First-principles data

AgMg₃Sn₄Sr₂ [P4̄m2, no. 115]; r2SCAN; mean interband ε2 from 800 to 2500 nm: 15
P₂S₈Yb₃ [P3̄m1, no. 164]; r²SCAN+rVV10; mean interband ε2 from 800 to 2500 nm: 3.4
IrRh₂Te₆ [C2/m, no. 12]; r2SCAN; mean interband ε2 from 800 to 2500 nm: 20
HfIrPt [Cmcm, no. 63]; r2SCAN; mean interband ε2 from 800 to 2500 nm: 28
AgCu₅Pd₂ [I4/mmm, no. 139]; r2SCAN; mean interband ε2 from 800 to 2500 nm: 16
Cs2Mo3As3 [P-6m2]; r²SCAN+rVV10; mean interband ε2 from 800 to 2500 nm: 4.3
AgSn₃Sr₂ [Pmm2, no. 25]; r2SCAN; mean interband ε2 from 800 to 2500 nm: 15
ordered Mo₃Ge₀.₇₅Si₀.₂₅ [Pmmm, no. 47]; r2SCAN; mean interband ε2 from 800 to 2500 nm: 37
AlHfPt₅ [P4/mmm, no. 123]; r2SCAN; mean interband ε2 from 800 to 2500 nm: 13
Mo₂Pt₂Rh₅ [C2/m, no. 12]; r2SCAN; mean interband ε2 from 800 to 2500 nm: 100
Tb2CdGe2 [P4/mbm]; r2SCAN; mean interband ε2 from 800 to 2500 nm: 19
HfMoZnZr [P4mm, no. 99]; r2SCAN; mean interband ε2 from 800 to 2500 nm: 32
GeHoPd₂ [Pnma, no. 62]; r2SCAN; mean interband ε2 from 800 to 2500 nm: 31
CaFeMnP₂ [I4̄m2, no. 119]; r2SCAN; mean interband ε2 from 800 to 2500 nm: 18
In₂MgPd₉ [P4/mmm, no. 123]; r2SCAN; mean interband ε2 from 800 to 2500 nm: 34
LaSiZn [I4̄m2, no. 119]; r2SCAN; mean interband ε2 from 800 to 2500 nm: 21
Al₈Rh₂Ti [Immm, no. 71]; r2SCAN; mean interband ε2 from 800 to 2500 nm: 27
La₂N₃Rh [Immm, no. 71]; r2SCAN; mean interband ε2 from 800 to 2500 nm: 5.1
Pd₆SiZn₂ [P6̄2m, no. 189]; r2SCAN; mean interband ε2 from 800 to 2500 nm: 33
MnRuSi₂ [Pmma, no. 51]; r2SCAN; mean interband ε2 from 800 to 2500 nm: 20
Cu₂Si₂Ti [I4/mmm, no. 139]; r2SCAN; mean interband ε2 from 800 to 2500 nm: 38
BaMg2RuGa [P4/mmm]; r2SCAN; mean interband ε2 from 800 to 2500 nm: 8.6
Hf2Al3Ge3 [P-4m2]; r2SCAN; mean interband ε2 from 800 to 2500 nm: 48
In₃Y₅ [P6₃/mcm, no. 193]; r2SCAN; mean interband ε2 from 800 to 2500 nm: 28
Ir₄Nb₅Ru [P4/mmm, no. 123]; r2SCAN; mean interband ε2 from 800 to 2500 nm: 24
NiSi₃Sr₂ [Fmmm, no. 69]; r2SCAN; mean interband ε2 from 800 to 2500 nm: 19
Ag₂Bi₄LaY [P4mm, no. 99]; r²SCAN+rVV10; mean interband ε2 from 800 to 2500 nm: 18
Al₂Au₃ [Pnma, no. 62]; r2SCAN; mean interband ε2 from 800 to 2500 nm: 50
PdCuZnGa [F-43m]; r2SCAN; mean interband ε2 from 800 to 2500 nm: 2.1
VMoB3 [Cmcm]; r2SCAN; mean interband ε2 from 800 to 2500 nm: 54
Hf₂IrRh [Cmcm, no. 63]; r2SCAN; mean interband ε2 from 800 to 2500 nm: 30
AsGe₃Nb₁₂ [Pmmm, no. 47]; r2SCAN; mean interband ε2 from 800 to 2500 nm: 48